When Li4Be3ZnSb4 (I-42m) is calculated with r²SCAN, the crystallographic density Dx is 4.72 g/cc, the decomposition energy (negative if stable) is 6 meV per atom and the atomisation energy per atom is 2.81 eV per atom.
We ran r²SCAN on Y2CoCdC (P4/mmm) and found that its electric field gradient Vzz at Cd is -2.66 ×10²¹ V/m², its quadrupole asymmetry parameter for cadmium is 0.00, its electric field gradient Vzz at C is -2.46 ×10²¹ V/m² and its quadrupole asymmetry parameter for carbon is 0.00.
When a molybdenum vacancy (V_{Mo}) in tetragonal Cu₂MoSe₄ (P4̄2m, #111) is calculated with r2SCAN+rVV10 with HSE06 band edges, the N_unpaired (q = -1) is 1.
When hexagonal Os(101̄1) on top of orthorhombic ScAlN₂(110) [wurtzite (10-10)] is calculated with r2SCAN+rVV10, the minimum interfacial distance is 2.00 Å and the interface dipole is 2.27 eV.
When orthorhombic La₄CBiSb (Cmcm, #63) is calculated with r2SCAN+rVV10, the density of states at the Fermi energy including spin-orbit interaction is 0.55 per eV per atom.
We ran r2SCAN+rVV10 shifted to the HSE06 gap on Ba6BiSb2As (P21/c) and found that its static index of refraction (electronic only) is 2.87, its ion-clamped dielectric constant is 8.22, its optical constant n at 589 nm is 3.80, its optical birefringence (λ → ∞) is 0.090, its birefringence Δn at 589 nm is 0.125 and its threshold energy for direct absorption of 1 per micrometer is 1.36 eV.
We ran r2SCAN+U on ZnNpO4 (Cmmm) and found that its abs(m_spin) on Np (SOC) is 0.86 Bohr magnetons.
We ran r²SCAN on orthorhombic TaSeS₂ (Pnma, #62) and found that its electric field gradient Vzz at Ta is -11.5 ×10²¹ V/m², its quadrupole asymmetry parameter for tantalum is 0.71, its magnitude of the Ta quadrupole coupling constant is 880 MHz, its highest pure quadrupole resonance frequency of tantalum is 178 MHz, its electric field gradient Vzz at Se is 27.9 ×10²¹ V/m² and its quadrupole asymmetry parameter for selenium is 0.20.